With r2SCAN, we obtain for Pd3AgB (Pm-3m, cubic) an absorption of a small sphere in water (400 to 700 nm) of 19 μm²/μm³ and an absorption of a small sphere in water (700 to 1350 nm) of 3.6 μm²/μm³.
Calculations on neutral Va_La in LaNiSi2 (Cmcm, orthorhombic) (La-rich) with r2SCAN yield a unrelaxed formation energy of 5.13 eV and a change of net moment of 0.0 μB.
With the RPA on formation and cohesion (on r²SCAN's orbitals), we obtain for CaNiIn2 (Cmcm, orthorhombic) a cohesive energy by the RPA of 3.06 eV per atom.
Calculations on LiMoF4 (P2_1/c, monoclinic) with r²SCAN+U yield a distance to the next valence band of its spin of 0.18 eV.
Calculations on BaCdAg2Zn (F222, orthorhombic) with SevenNet-l3i5 (machine-learned potential) yield a volume of 26 Å³/atom.
Calculations on NaScTe4 (P4/nbm, tetragonal) with r²SCAN+rVV10 yield a nearest neighbours (Te–Te) of 2.80 Å, a nearest neighbours (Sc–Te) of 3.08 Å and a nearest neighbours (Na–Te) of 3.33 Å.
Calculations on Cs2LiPa2Se6 (C2/m, monoclinic) with r²SCAN+rVV10 yield a magnetic moment of 0.1 μB/atom.
With LDA, we obtain for La2MnCoSi6 (Amm2, orthorhombic) a volume of 16 Å³/atom.
With mBEEF, we obtain for Sc2InSe (R3m, rhombohedral) a density of states within about 0.2 eV of the Fermi level of 0.640 states/eV per atom and a mean Fermi velocity of 3.347 10⁵ m/s.
With r2SCAN, we obtain for Y2NiAl4Ge2 (I4/mmm, tetragonal) a resistivity times mean free path along worst axis of 72.2 ×10⁻¹⁶ Ω m².
With r2SCAN, we obtain for AcCuIrO5 (P-1, triclinic) a hole mass (at 5° from [10−1]) of 1.0 m_e and a hole mass (at 21° from [101]) of 3.8 m_e.
Calculations on Li2MnBr4 (Cmmm, orthorhombic) with r²SCAN+U yield a rms displacement along one axis at 298 K (Li) of 0.198 Å, a rms displacement along one axis at 298 K (Mn) of 0.133 Å and a rms displacement along one axis at 298 K (Br) of 0.131 Å.
With r2SCAN, we obtain for CdSbO2Cl (P2_1/m, monoclinic) a formation energy of -1.4 eV/atom.
With PBE0, we obtain for kyanite (Al2SiO5) (P-1, triclinic) a magnetic moment of 0.0 μB/atom.
Calculations on HT-TiPtGe with SCAN+rVV10 yield a density of states within about 0.4 eV of the Fermi level of 0.400 states/eV per atom.
Calculations on a SnF3(100)/YNiBi(100) junction with r²SCAN+rVV10 yield a work of separation of 1.01 J/m², a shortest distance across of 2.26 Å and an interface dipole of 1.04 eV.
Calculations on TlNiO3 (Pnma) with r²SCAN+U yield a site moments (Ni) of 1.20 μB.
Calculations on Cs2FeBrF6 (I4/mmm, tetragonal) (+2.4% uniaxial strain along [110], other dimensions held) with PBEsol+DMFT yield a largest lasting moment of a d shell in the paramagnet of 4.793 μB and a largest instantaneous moment of a d shell of 4.813 μB.
With r2SCAN, we obtain for Ag2Cu(SO4)F2 (Cm, monoclinic) (remark: the magnetic order is undecided) a largest atomic moment of 0.72 μB, a magnetisation of 0.09 T and a lead of parallel spins over the best other order of -4 meV per magnetic atom.
Calculations on SrBi2FeO6 (R3, rhombohedral) with r²SCAN+U yield a log moment slope with log volume of 0.05 and a hydrostatic bulk modulus of 110 GPa.
With r2SCAN, we obtain for Ba4Hf3O10 (I4/mmm, tetragonal) an electron mass (in the ab plane) of 0.54 m_e and an electron mass (along c) of 2.6 m_e.
With r²SCAN+rVV10, we obtain for a PtSn(10-10)/Pd4Se(100) junction a work of separation of 2.94 J/m², a shortest distance across of 2.51 Å and a contact potential of -0.317 eV.
Calculations on C6H6IKO4S (P21/c) with r²SCAN+rVV10 yield an elastic constant (C11) of 25.1 GPa, an elastic constant (C12) of 8.8 GPa, an elastic constant (C13) of 8.8 GPa, an elastic constant (C22) of 13.3 GPa, an elastic constant (C23) of 11.5 GPa and an elastic constant (C33) of 26.2 GPa.
Calculations on AgPdSn (Cm) (on the lattice of AgInSn) with HSE06 yield a density of states within about 0.2 eV of the Fermi level of 0.408 states/eV per atom and a mean Fermi velocity of 6.837 10⁵ m/s.
Calculations on Li2Mg6Au (P-3m1) with r2SCAN yield a colour CIELAB (L*) of 90, a colour CIELAB (a*) of 0.00, a colour CIELAB (b*) of 0.00 and a colour CIELAB (C*) of 0.00.
Calculations on CdZn3O4 (Pmn2_1, orthorhombic) with r²SCAN+SOC (remark: The undoped crystal's own electrons and holes change the coefficient by 10 μV/K or more up to 10¹⁹ per cm³ at 900 K, and the second set's often at heavier doping and lower temperature too. Those values, of which some even have their sign reversed, hang on the gap, and on giving electrons and holes the same relaxation time. r2SCAN usually makes a gap too narrow. HSE06 gives these bands a gap of 1.98 eV) yield a undoped conductivity over relaxation time (a, 600 K) of 0.0036 ×10¹⁸ per Ω m s, a undoped conductivity over relaxation time (a, 900 K) of 0.081 ×10¹⁸ per Ω m s, a undoped conductivity over relaxation time (b, 600 K) of 0.0035 ×10¹⁸ per Ω m s, a undoped conductivity over relaxation time (b, 900 K) of 0.080 ×10¹⁸ per Ω m s, a undoped conductivity over relaxation time (c, 600 K) of 0.0034 ×10¹⁸ per Ω m s and a undoped conductivity over relaxation time (c, 900 K) of 0.078 ×10¹⁸ per Ω m s.
With MEAM (force field), we obtain for V5Pd (Cmmm) (remark: doubtful: it relaxed to a cell whose proportions differ from the given one's by over 8%) a volume of 14 Å³/atom.
With r2SCAN, we obtain for K2PbP2O7 (P-1) a distance to the next valence band of 0.02 eV.
Calculations on AlSiS3 (P-31m, trigonal) with LDA yield a bulk modulus of 40 GPa.
Calculations on K2CaY2Te5 (R3m, rhombohedral) with r²SCAN+rVV10 yield a volume of 35 Å³/atom.
With HSE06, we obtain for H_i in antiperovskite Sr3GeO (Pnma, orthorhombic) a transition level above valence band (+1/-1) of 0.46 eV and a transition level below conduction band (+1/-1) of 0.27 eV.
Calculations on TiFe6Sn6 (P6/mmm, hexagonal) with r2SCAN yield a magnetic moment of 0.0 μB/atom.